[GGA-PBEsol] Ti4S7Te (R3m): lowest optical phonon at the zone centre (negative if imaginary) = 91.63 cm⁻¹
[r2SCAN+rVV10] amorphous Si58Al16Ti15B11 oxide (remark: a learned potential made the glass; the cells have voids): mean Born charge (Al) = 2.73 e, mean Born charge (B) = 2.27 e, mean Born charge (O) = -1.71 e, mean Born charge (Si) = 3.32 e, mean Born charge (Ti) = 3.82 e
[HSE] SrCeS2F (P4/nmm): computed least direct gap = 1.12 eV
[r2SCAN+rVV10] Fm-3m Ag(100) on P4/nmm LaSF(001): shortest distance across = 2.76 Å, interface dipole = -0.293 eV
[r²SCAN] Cu(BF4)F (P21/c): lowest optical vibration at Γ = 42 cm⁻¹
[r²SCAN] Ni2CoSb (P4/mmm): field gradient Vzz (Ni) = 2.35 ×10²¹ V/m², field gradient's asymmetry (Ni) = 0.87, quadrupole coupling size (Ni) = 9.20 MHz, highest NQR line (Ni) = 5.15 MHz, field gradient Vzz (Co) = -1.83 ×10²¹ V/m², field gradient's asymmetry (Co) = 0.00
[r²SCAN] Pd3Cd2In2 (R-3m): field gradient Vzz (Cd) = -7.48 ×10²¹ V/m², field gradient's asymmetry (Cd) = 0.00, field gradient Vzz (In) = 11.9 ×10²¹ V/m², field gradient's asymmetry (In) = 0.00, quadrupole coupling size (In) = 222 MHz, highest NQR line (In) = 37.0 MHz
[r2SCAN + SOC] ussingite (Na2AlSi3O8(OH)): valence spin splitting = 0.00 meV, valence spin splitting coefficient α = 0.00 eV Å, conduction spin splitting = 0.00 meV, conduction spin splitting coefficient α = 0.00 eV Å
[r²SCAN] LaPt10Bi (Pmmm): absorption of a small sphere in water (400 to 700 nm) = 13 μm²/μm³, absorption of a small sphere in water (700 to 1350 nm) = 3.9 μm²/μm³
[r²SCAN] Ca16NiSi7O32 (P1): energy of formation = -3.16 eV/atom
[r²SCAN] Ca5Pt2Au (I4/mcm): electrons outside the atoms per formula unit = 0.03
[r2SCAN with HSE06 band edges] Ti2Pt2SnSi (Pm), silicon-site nitrogen, site 1a at 0.25 0 0.24 (remark: further charges may be stable): emission width at 300 K (hole capture at charge -2) = 0.18 eV
[GGA-PBEsol] ZrCoGe (P4/nmm): lattice constant a = 3.785 Å, lattice constant c = 6.386 Å, density = 8.088 g/cm³, mean distance to the nearest neighbour = 2.511 Å, mean distance from Co to its 12 nearest neighbours = 2.622 Å
[HSE] Li6AsP (P-6m2): computed least direct gap = 2.76 eV, computed band gap with spin-orbit coupling = 1.13 eV
[r2SCAN+rVV10 shifted to the HSE06 gap] Ba6Bi2SbN (P21/c): computed onset above band gap = 0.24 eV, onset of direct absorption at 10 per μm = 1.77 eV, direct absorption at 589 nm = 24 per μm, efficiency of an ideal solar cell 0.5 μm thick by direct absorption = 25.0 %
[GGA-PBEsol] Ca5Sm2Rh (R-3m) (remark: 4f moments left out): net moment = 0.00 μB/atom